First-principles data

Within r²SCAN, TiNi2Pb (Fm-3m) is found to have a lowest optical-branch frequency at the BZ center (negative for an imaginary mode) of 111.1 1/cm.
CrB-type YSi (Cmcm) was studied in LDA, where its lowest optical-branch frequency at the BZ center (negative for an imaginary mode) equals 152.3 1/cm.
Zn2HfSnO6 (R3) was studied in SevenNet-0+D3(BJ) (machine-learned potential), where its lowest optical-branch frequency at the BZ center (negative for an imaginary mode) equals 105.1 1/cm.
wurtz-stannite Cu2CdSiSe4 was studied in PET-OMat-S (machine-learned potential), where its lowest optical-branch frequency at the BZ center (negative for an imaginary mode) equals 28.73 1/cm.